{"compound": "Ni3PdSi4(012) surface", "space_group": "P2_1/m", "method": "r2SCAN", "remark": "on (012), next to Si", "energy of H2O's fragments side by side in r2SCAN [eV]": -2.06}